Calculated properties

r²SCAN predicts that tetragonal In12GaSn3 intermetallic in P4/mmm, no. 123 has an average Bader volume per In atom of 25.7 Å3, an average Bader volume per Ga atom of 23.0 Å3 and an average Bader volume per Sn atom of 28.8 Å3.
r²SCAN gives Tl2PbTa2O7 in I4/mmm an average Bader volume per Tl atom of 27.3 Å3, an average Bader volume per Pb atom of 18.8 Å3, an average Bader volume per Ta atom of 9.0 Å3 and an average Bader volume per O atom of 13.2 Å3.
r²SCAN predicts that tetragonal CaMg3Rh4 intermetallic in P4/mmm, no. 123 has an average Bader volume per Ca atom of 11.2 Å3, an average Bader volume per Mg atom of 5.4 Å3 and an average Bader volume per Rh atom of 24.9 Å3.
r²SCAN gives monoclinic Pd6AuBi2 intermetallic in C2/m, no. 12 an average Bader volume per Pd atom of 16.6 Å3, an average Bader volume per Au atom of 19.1 Å3 and an average Bader volume per Bi atom of 19.1 Å3.
r²SCAN predicts that V4Ga2C in Fd-3m has an average Bader volume per V atom of 10.6 Å3, an average Bader volume per Ga atom of 15.9 Å3 and an average Bader volume per C atom of 12.3 Å3.
r²SCAN gives tetragonal barium iron ruthenium phosphide (BaFeRuP2) in I-4m2, no. 119 an average Bader volume per Ba atom of 25.6 Å3, an average Bader volume per Fe atom of 11.7 Å3, an average Bader volume per Ru atom of 17.3 Å3 and an average Bader volume per P atom of 21.1 Å3.
r2SCAN+rVV10 predicts that orthorhombic Sr4Rh intermetallic in Cmce, no. 64 has an average Bader volume per Sr atom of 39.6 Å3 and an average Bader volume per Rh atom of 60.8 Å3.
r²SCAN predicts that rhombohedral Mg3Rh4In intermetallic in R-3m, no. 166 has an average Bader volume per Mg atom of 5.2 Å3, an average Bader volume per Rh atom of 22.7 Å3 and an average Bader volume per In atom of 15.3 Å3.
r²SCAN predicts that rhombohedral La2RuZn16 intermetallic in R3m, no. 160 has an average Bader volume per La atom of 22.3 Å3, an average Bader volume per Ru atom of 18.6 Å3 and an average Bader volume per Zn atom of 15.3 Å3.
r²SCAN predicts that monoclinic ScBiGeO5 in C2/c, no. 15 has an average Bader volume per Bi atom of 18.4 Å3, an average Bader volume per Sc atom of 8.3 Å3, an average Bader volume per Ge atom of 7.9 Å3 and an average Bader volume per O atom of 14.3 Å3.
r2SCAN+rVV10 gives C12H8Cl2FeN4 in P21/c an average Bader volume per Fe atom of 10.0 Å3, an average Bader volume per C atom of 10.2 Å3, an average Bader volume per N atom of 17.5 Å3, an average Bader volume per H atom of 5.9 Å3 and an average Bader volume per Cl atom of 28.4 Å3.
r²SCAN gives tetragonal Mg4PdIn intermetallic in I4/mcm, no. 140 an average Bader volume per Mg atom of 10.5 Å3, an average Bader volume per Pd atom of 43.0 Å3 and an average Bader volume per In atom of 43.0 Å3.
r²SCAN predicts that hexagonal TiRhPt intermetallic in P6_3/mmc, no. 194 has an average Bader volume per Ti atom of 8.9 Å3, an average Bader volume per Rh atom of 16.7 Å3 and an average Bader volume per Pt atom of 18.6 Å3.
r²SCAN predicts that tetragonal lanthanum copper gold silicide (La2Cu4AuSi3) in P-4m2, no. 115 has an average Bader volume per La atom of 20.8 Å3, an average Bader volume per Cu atom of 14.5 Å3, an average Bader volume per Au atom of 21.6 Å3 and an average Bader volume per Si atom of 18.4 Å3.
r2SCAN+rVV10 gives monoclinic strontium lanthanum plutonium telluride (Sr3La2PuTe6) in C2/m, no. 12 an average Bader volume per Sr atom of 20.3 Å3, an average Bader volume per La atom of 24.9 Å3, an average Bader volume per Pu atom of 25.2 Å3 and an average Bader volume per Te atom of 47.0 Å3.
r2SCAN+rVV10 predicts that monoclinic Ag5Ge2Te7 in C2, no. 5 has an average Bader volume per Ag atom of 24.8 Å3, an average Bader volume per Ge atom of 21.1 Å3 and an average Bader volume per Te atom of 37.3 Å3.
r²SCAN predicts that orthorhombic ScMg4Zr intermetallic in Pmmm, no. 47 has an average Bader volume per Sc atom of 28.5 Å3, an average Bader volume per Mg atom of 12.8 Å3 and an average Bader volume per Zr atom of 52.7 Å3.
r²SCAN gives ScMg2Ag8 in C2/m an average Bader volume per Sc atom of 11.3 Å3, an average Bader volume per Mg atom of 6.3 Å3 and an average Bader volume per Ag atom of 21.4 Å3.
r²SCAN predicts that cubic uranium copper antimonide (U3Cu3Sb4) in I-43d, no. 220 has an average Bader volume per U atom of 22.5 Å3, an average Bader volume per Cu atom of 15.3 Å3 and an average Bader volume per Sb atom of 28.7 Å3.
r²SCAN gives orthorhombic IrIn3 intermetallic in Pnma, no. 62 an average Bader volume per Ir atom of 23.5 Å3 and an average Bader volume per In atom of 20.0 Å3.
r2SCAN+rVV10 gives C10H10Cl4I2N2O2U in C2/m an average Bader volume per N atom of 12.8 Å3, an average Bader volume per H atom of 5.1 Å3, an average Bader volume per U atom of 16.0 Å3, an average Bader volume per C atom of 10.6 Å3, an average Bader volume per O atom of 18.9 Å3 and an average Bader volume per I atom of 45.5 Å3.
r2SCAN+rVV10 predicts that Sr2Ag4SnSb3 in P-4m2 has an average Bader volume per Sr atom of 20.8 Å3, an average Bader volume per Ag atom of 23.0 Å3, an average Bader volume per Sn atom of 27.5 Å3 and an average Bader volume per Sb atom of 31.4 Å3.
r2SCAN+rVV10 predicts that tetragonal ZrBi2 intermetallic in I4/mcm, no. 140 has an average Bader volume per Zr atom of 17.0 Å3 and an average Bader volume per Bi atom of 31.0 Å3.
r²SCAN predicts that orthorhombic Sr2CuAg intermetallic in Amm2, no. 38 has an average Bader volume per Sr atom of 23.7 Å3, an average Bader volume per Cu atom of 34.1 Å3 and an average Bader volume per Ag atom of 38.5 Å3.